Formula, Space group, Theory, ε1 at 633 nm, Imaginary part of the dielectric constant at a wavelength of 633 nm
Al₄Au₃MgLa₂, #115, r2SCAN meta-GGA, 0.86, 15
Pd2Pt5Sb, Pbam, r2SCAN meta-GGA, -10, 23
IrFeMn₂, #119, r2SCAN meta-GGA, 3.4, 27
SnAlBa, #187, r2SCAN meta-GGA, 9.7, 16
InLi, #227, r2SCAN meta-GGA, 13, 32
ZnAgCuTi, #216, r2SCAN meta-GGA, -0.55, 15
Ta₁₀SeS₃, #99, r²SCAN+rVV10, -0.14, 21
AlNiCa, #57, r2SCAN meta-GGA, -4.9, 16